DFT-r2SCAN run on Ca₆Ag₅In [Cmmm] finished: volume of the unit cell = 615.4 Å³, number of formula units Z = 2
DFT-r2SCAN run on YbRuO₃ [Pnma] finished: volume of the unit cell (20 atoms) = 225.0 Å³
PBE+D3(BJ) run on ReSeTe [P-6m2] finished: unit cell volume = 130.0 Å³, number of atoms in the cell = 6
DFT-r2SCAN run on LiBi2OsO6 [R3] finished: unit cell volume (hexagonal axes) = 382.2 Å³, number of atoms in the cell = 30
PET-OMat-S (machine-learned potential) run on SrCaCuGa [Amm2] finished: conventional cell volume (8 atoms) = 223.7 Å³
DFT-PBE run on B2 LiPd finished: volume of the unit cell = 26.75 Å³, number of atoms in the cell = 2
PET-OMAD-S+D3(BJ) (machine-learned potential) run on BaSr2CaSe4 [P2/m] finished: unit-cell volume (8 atoms) = 231.3 Å³
DFT-r2SCAN run on L12 Pd₃Fe finished: unit-cell volume = 57.65 Å³, number of formula units Z = 1